* CsCrCl3 (C2221): r2SCAN+rVV10 crystallographic density Dx 3.68 g/cm3, formation energy ΔEcp relative to the most competing phases -14 meV/atom, E_coh 3.58 eV atom⁻¹
* Sc2Si2B (Cmcm): DFT (r2SCAN) crystallographic density Dx 3.45 g/cm3, formation energy ΔEcp relative to the most competing phases 130 meV/atom, E_coh 5.38 eV atom⁻¹, DOS at the Fermi level 0.46 per eV per atom
* LiSb3O8 (No. 14): DFT (r2SCAN) crystallographic density Dx 6.11 g/cm3, formation energy ΔEcp relative to the most competing phases -58 meV/atom, E_coh 4.32 eV atom⁻¹
* LiAsSe2 (No. 148): DFT (r2SCAN) crystallographic density Dx 4.11 g/cm3, formation energy ΔEcp relative to the most competing phases 13 meV/atom, E_coh 3.00 eV atom⁻¹
* Hf3N4 (Fd-3m): DFT (r2SCAN) crystallographic density Dx 10.63 g/cm3, formation energy ΔEcp relative to the most competing phases 18 meV/atom, E_coh 7.32 eV atom⁻¹ [experiment: Hf3N4 (cubic (c-Hf3N4), I-43d): density 13.06 g/cm³]
* AuS2I (No. 58): r2SCAN+D4 crystallographic density Dx 5.85 g/cm3, formation energy ΔEcp relative to the most competing phases 97 meV/atom
* Na4VO4F (No. 4): DFT (r2SCAN) crystallographic density Dx 2.53 g/cm3, formation energy ΔEcp relative to the most competing phases 22 meV/atom, E_coh 4.56 eV atom⁻¹
* KHfReO6 (P4/nmm): DFT (r2SCAN) crystallographic density Dx 6.75 g/cm3, formation energy ΔEcp relative to the most competing phases 176 meV/atom, E_coh 5.99 eV atom⁻¹
* NaAgOs2O6 (No. 13): DFT (r2SCAN) crystallographic density Dx 9.08 g/cm3, formation energy ΔEcp relative to the most competing phases 65 meV/atom, E_coh 4.81 eV atom⁻¹
* Sr2Lu2Hg3O8 (No. 166): DFT (r2SCAN) crystallographic density Dx 7.97 g/cm3, formation energy ΔEcp relative to the most competing phases 19 meV/atom, E_coh 4.73 eV atom⁻¹
* CuMnSeI (No. 25): r2SCAN+rVV10 crystallographic density Dx 5.41 g/cm3, formation energy ΔEcp relative to the most competing phases 102 meV/atom, E_coh 3.43 eV atom⁻¹
* CaHPO4 (dicalcium phosphate) (No. 9): DFT (r2SCAN) crystallographic density Dx 2.99 g/cm3 [experiment: CaHPO4 (monetite, P-1): density 2.929 g/cm³ (298 K)]